{"formula": "MoBe2C2", "sg": "P63/mmc", "xc": "PBE", "conventional cell volume (20 atoms) [Å³]": 163.0}
{"formula": "Mg2Be5Se2I10", "sg": "P1, no. 1", "xc": "r2SCAN", "conventional cell volume (19 atoms) [Å³]": 601.5}
{"formula": "LaFe2Ga", "sg": "P63/mmc", "xc": "LDA", "remark": "doubtful", "conventional cell volume (Z = 2) [Å³]": 142.1}
{"formula": "calcium hydride", "sg": "P4_2/mnm, no. 136", "xc": "SevenNet-l3i5 (machine-learned potential)", "conventional cell volume (Z = 2) [Å³]": 94.74}
{"formula": "Cd4SnTe5", "sg": "I4/mmm, no. 139", "xc": "r2SCAN", "conventional cell volume (20 atoms) [Å³]": 578.0}
{"formula": "VRuRhPt", "sg": "Pmmm, no. 47", "xc": "r2SCAN-L", "conventional cell volume (4 atoms) [Å³]": 56.11}
{"formula": "CsCl-type PdCa", "xc": "PBEsol", "conventional cell volume [Å³]": 41.73, "number of atoms in the cell": 2}
{"formula": "Tl2PdBr5Cl", "sg": "I4, no. 79", "xc": "r2SCAN+rVV10", "conventional cell volume (Z = 2) [Å³]": 513.2}
{"formula": "LiCaZnSiC6", "sg": "P3m1, no. 156", "xc": "r2SCAN", "conventional cell volume (Z = 1) [Å³]": 128.1}
{"formula": "CdSnO2", "sg": "P4/nmm", "xc": "rVV10", "conventional cell volume (Z = 2) [Å³]": 136.3, "volume per atom [Å³]": 17.04}
{"formula": "CdHgSeTe", "sg": "P3m1, no. 156", "xc": "r2SCAN", "conventional cell volume (8 atoms) [Å³]": 258.0, "volume per atom [Å³]": 32.25}
{"formula": "Li5GaGe2O8", "sg": "Pc", "xc": "r2SCAN", "conventional cell volume (Z = 2) [Å³]": 336.6}